Calculated properties

Na₃LiSn₂O₆ (sodium lithium tin oxide) (C2/m)
functional: DFT (r2SCAN)
mean electron mass: 0.37 electron masses